Simulation summary

Compound	Theory	Remark	Lattice thermal conductivity κL at 300 K [W m-1 K-1]
a-B18Ni80Si2	r2SCAN meta-GGA	a learned potential made the glass; this method failed its lab check	1
a-B26Co24Fe50	r2SCAN meta-GGA	a learned potential made the glass; this method failed its lab check	0.87
amorphous Fe55B19P18Zr8	r2SCAN meta-GGA	a learned potential made the glass; this method failed its lab check	0.70
a-B16Fe74Zr10	r2SCAN meta-GGA	a learned potential made the glass; this method failed its lab check	0.83
a-Ni0.8Al0.2	r2SCAN meta-GGA	a learned potential made the glass; some cells are partly ordered; this method failed its lab check	0.92
a-Al8Co2Cu44Hf2Zr44	r2SCAN meta-GGA	a learned potential made the glass; this method failed its lab check	0.60
a-B14Co13Fe63W10	r2SCAN meta-GGA	a learned potential made the glass; this method failed its lab check	0.75
amorphous Co55Fe22B15Ga8	r2SCAN meta-GGA	a learned potential made the glass; this method failed its lab check	0.94